DFT results

r²SCAN run on CaZnIn in Pnma finished: E_f = -0.47 eV/atom
r²SCAN run on Ac₄Se₃SCl₄ in P4̄3m finished: E_f = -2.61 eV/atom
r²SCAN run on Ba7PtAu3 in Cm finished: E_f = -0.59 eV/atom
r²SCAN run on Ba₃NiPd₅ in P3̄m1 finished: E_f = -0.51 eV/atom
r²SCAN run on K₂BaS₁₂O₁₂ in P2/c finished: E_f = -1.29 eV/atom
GGA-PBEsol run on alpha-TeO2 in P41212 finished: E_f = -1.08 eV/atom; vs measured: formation enthalpy = -77.69 kcal/mol, or -1.123 eV/atom (298 K)
r2SCAN+D3(BJ)-ATM run on MgB2Se4 in I4/m (remark: doubtful: it includes the strain energy of another functional's geometry) finished: E_f = -0.45 eV/atom
r²SCAN run on ThNpS3 in Pnma finished: E_f = -2.23 eV/atom
revPBE run on RuSe2 in Pa-3 finished: E_f = -0.33 eV/atom; vs measured: formation enthalpy = -170.55 kJ/mol
r2SCAN+rVV10 run on Rb₂NaVSe₄ in Fddd finished: E_f = -1.18 eV/atom
rVV10 run on MgZrCo₂Ni₂ in P4̄m2, (2,2) superlattice finished: E_f = -0.32 eV/atom
r²SCAN run on KMgCl₃ in P4/mbm finished: E_f = -2.21 eV/atom